Computed values

When Na2NiPoO6 [P-31c] is calculated with r²SCAN+U, the atomic volume is 12.3 Å³ per atom.
We ran DFT-PBEsol on La2SnSe [R-3m] and found that its atomic volume is 30.7 Å³ per atom.